First-principles data

Sr2NiZn4Ga3 (P-4m2) / DFT-r2SCAN / EFG tensor eigenvalue Vzz for Sr -0.93 ×10²¹ V/m² / ηQ(Sr) 0.80 / magnitude of the Sr quadrupole coupling constant 6.86 MHz / highest zero-field quadrupole resonance frequency of the Sr nuclei 1.08 MHz / EFG tensor eigenvalue Vzz for Ni 1.47 ×10²¹ V/m² / ηQ(Ni) 0.00